Calculated properties

Calculations on langasite-type ZrGa5La3O14 with DFT (r2SCAN) yield a CBM effective mass of 0.48 m_0.
With DFT (r2SCAN), we obtain for GaCuSrSi2 (I-4m2, tetragonal) a 3d orbital population per Cu atom (occupied states) of 9.7, a band center ε_3d − E_F of occupied Cu states of -3.53 eV, a 4s orbital population per Ga atom (occupied states) of 1.1, a band center ε_4s − E_F of occupied Ga states of -7.47 eV, a 4p orbital population per Ga atom (occupied states) of 2.3 and a band center ε_4p − E_F of occupied Ga states of -4.65 eV.
Calculations on La4VOSe6 (P63mc) with r²SCAN shifted to the HSE06 gap yield a n(0) of 2.61, an ε_inf of 6.81, a RI at 589 nm of 2.77, a long-wavelength refractive-index anisotropy of 0.040, a birefringence value (Δn) at λ = 589 nm of 0.061 and a reciprocal dispersive power of 12.
Calculations on Zr4GeSi3 (Pm) with DFT (r2SCAN) yield a cell volume per atom of 17.9 Å³ per atom.
Calculations on ordered Cu3Ta0.5Nb0.5Se4 (F-43m, cubic) with DFT (r2SCAN) yield a Cu RMS displacement per axis at 298 K of 0.120 Å, a Ta RMS displacement per axis at 298 K of 0.081 Å, a Nb RMS displacement per axis at 298 K of 0.081 Å and a Se RMS displacement per axis at 298 K of 0.101 Å.
With hybrid DFT (HSE06), we obtain for ordered Zn0.2Cd0.8S0.8Se0.2 (P1, triclinic) a computed smallest valence-to-conduction band gap at the same k-point of 2.121 eV.
With r²SCAN+rVV10, we obtain for Ba2HfSe4 (P21/m) a bulk modulus divided by modulus of rigidity of 2.83, a v_l of 2.82 km/s, a transverse speed of sound of 1.38 km/s, an average speed of sound of 1.55 km/s, a Debye characteristic temperature of 144 K and a minimum phonon thermal conductivity of 0.30 W m-1 K-1.
Calculations on GaIn2N3 (P-3m1, trigonal) (constrained to the Sc2GaN3 lattice) with DFT (PBEsol) yield a CBM effective mass of 0.25 m_0.
With DFT (r2SCAN), we obtain for the (001) face of Sr2CuAs2O8 (C2/m, monoclinic) (top layer O, then O and Sr) a sphere-integrated magnetisation of the outermost copper atoms of 0.67 μB.
With an optimally tuned hybrid (PBE-based), we obtain for monoclinic wolframite scandium niobate a tuned short-range Fock exchange fraction α of 23.0 % and a spread of the Wannier function used for tuning of 1.12 Å².
With r²SCAN+rVV10, we obtain for CrPo2 (Pnnm) a Cr 3d partial density of states at the Fermi level per eV per Cr atom of 0.55 and a Po 6p partial density of states at the Fermi level per eV per Po atom of 0.49.
With r²SCAN+rVV10 with HSE06 band edges, we obtain for trigonal silica(01-11)/tetragonal AlInAs2(100) [zincblende (110)] a valence band offset (SiO2 relative to AlInAs2) of -3.55 eV and a conduction band offset (SiO2 relative to AlInAs2) of 2.91 eV.
With r²SCAN+rVV10 with HSE06 band edges, we obtain for Ca on Y's site in Y2Se3 (Fddd) (site 16g at 0.12 0.12 0.38, in the growth that favours it most) a formation energy ΔE_f with the Fermi level at the center of the bandgap of 0.50 eV.
Calculations on WMo3Se4S4 (P3m1) with HSE06+SOC yield an intrinsic Seebeck coefficient along the a axis at 600 K of -225 μV K⁻¹ and an intrinsic Seebeck coefficient along the a axis at 900 K of -150 μV K⁻¹.
With r²SCAN+D3(BJ), we obtain for the (100) face of Al2GaN3 (C2/m, monoclinic) (18.5 Å thick film) a VBM depth below vacuum of 4.79 eV.
Calculations on Ca2NiPt4Si3 (P-4m2) with DFT (r2SCAN) yield a ΔH_f of -0.91 eV atom⁻¹.